{"formula": "AgAu9In2", "sg": "P4/mmm", "xc": "r²SCAN", "remark": "metallic, and in good metals electrons carry most of the heat", "bulk over shear modulus": 8.97, "longitudinal sound speed [km/s]": 3.06, "transverse sound speed [km/s]": 0.95, "mean sound speed [km/s]": 1.09, "Debye temperature [K]": 123, "minimum lattice thermal conductivity [W/(m K)]": 0.40}
{"formula": "cubic MgZrCoIn", "sg": "F4̄3m", "xc": "GGA-PBEsol", "mean electron mass [m_e]": 1.25}
{"formula": "triclinic CoTi₂Te₅", "sg": "P1̄", "xc": "r2SCAN+rVV10", "energy of formation [eV/atom]": -0.59}
{"formula": "CaMgZnF6", "sg": "P-31c", "xc": "r²SCAN", "highest polar longitudinal frequency [cm-1]": 550}
{"formula": "monoclinic CaTe₂O₅", "sg": "P2₁/c", "case": "holes", "xc": "HSE06 with spin–orbit coupling", "Seebeck coefficient at 300 K (doping 1e+18 per cm³) [μV/K]": 667, "Seebeck coefficient at 300 K (doping 1e+19 per cm³) [μV/K]": 469, "Seebeck coefficient at 300 K (doping 1e+20 per cm³) [μV/K]": 273}
{"formula": "Sc3AlN", "sg": "Cmmm", "xc": "r²SCAN", "nearest neighbours (Sc–N) [Å]": 2.18, "nearest neighbours (Al–Al) [Å]": 3.02}
{"formula": "CoSnO3", "sg": "R3c", "xc": "r2SCAN+U", "elastic constant (C11) [GPa]": 324, "elastic constant (C12) [GPa]": 155, "elastic constant (C13) [GPa]": 129, "elastic constant (C33) [GPa]": 268, "elastic constant (C44) [GPa]": 85.7, "elastic constant (C14) [GPa]": 0.6}
{"formula": "Cu6Au5Ga", "sg": "Cmmm", "xc": "r²SCAN", "bulk modulus [GPa]": 153}
{"formula": "Ba2Mg3AlSn4", "sg": "P-4m2", "xc": "r²SCAN", "remark": "metallic, and in good metals electrons carry most of the heat", "bulk over shear modulus": 1.89, "longitudinal sound speed [km/s]": 3.82, "transverse sound speed [km/s]": 2.13, "mean sound speed [km/s]": 2.37, "Debye temperature [K]": 230, "minimum lattice thermal conductivity [W/(m K)]": 0.48}
{"formula": "tetragonal Sc₄Au₂O", "sg": "I4/mmm", "xc": "r²SCAN", "mean interband ε2 from 800 to 2500 nm": 21}
{"formula": "Fm-3m CaTe(100) on Pa-3 RuTe2(100)", "xc": "r2SCAN+rVV10", "work of separation [J/m²]": 0.691, "shortest distance across [Å]": 3.06, "interface dipole [eV]": -0.817}
{"formula": "orthorhombic Ba₃Mg₂Ga₂", "sg": "Pbcm", "xc": "r²SCAN", "net moment [μB/atom]": 0.00}
{"formula": "orthorhombic RbLuZnO₃", "sg": "Cmcm", "xc": "r2SCAN shifted to the HSE06 gap", "refractive index at 589 nm (along a)": 1.85, "refractive index at 589 nm (along b)": 1.77, "refractive index at 589 nm (along c)": 1.86}
{"formula": "BaAg2ZnIn", "sg": "Imm2", "xc": "r²SCAN", "nearest neighbours (Ag–Zn) [Å]": 2.67, "nearest neighbours (Zn–In) [Å]": 2.77, "nearest neighbours (Ba–Ag) [Å]": 3.51}
{"formula": "Li9BiSb2", "sg": "Immm", "xc": "GGA-PBEsol", "remark": "doubtful", "mean electronic relative permittivity": 10.77, "long-wavelength refractive index (mean over directions)": 3.282}
{"formula": "trigonal MgNb₃Mn₃Be₅", "sg": "P3m1", "xc": "r²SCAN", "shear modulus [GPa]": 85, "Young's modulus [GPa]": 204}